Computed values

Q: What does HSE06 with independent particles give for perovskite BaHfS3 (wavelength: 248)?
A: The optical absorption coefficient at 248 nm (HSE06 bands) is 81.66 per μm and the ε∞ (HSE06-IPA) is 6.86.